Simulation summary

1. Tm₃Eu₂Pt₃ (space group P6₃/mcm): PBE+U cell volume (16 atoms) 395.2 Å³
2. Cs₂NaAuF₆ (space group P4/mmm): r²SCAN+rVV10 unit cell volume (Z = 1) 177.7 Å³
3. Ba3CaTe4 (space group P4/mmm): PBEsol unit cell volume 316.1 Å³, number of atoms in the cell 8, volume per atom 39.52 Å³
4. MgCd2S2Se (space group P3m1): MS2 cell volume 153.0 Å³, number of atoms in the cell 6
5. Na₂NiZnO₄ (space group P2/m): PBEsol unit-cell volume 80.75 Å³, number of formula units Z 1, volume per atom 10.09 Å³
6. MgHgGe₂P₄ (space group I4̄): HSE06 unit cell volume 354.4 Å³, number of atoms in the cell 16
7. α-anhydrous magnesium chloride (space group R3̄m): r²SCAN+D3(BJ) unit cell volume (hexagonal axes, 9 atoms) 196.4 Å³
8. Si (elemental silicon): optB88-vdW unit-cell volume 163.0 Å³, number of atoms in the cell 8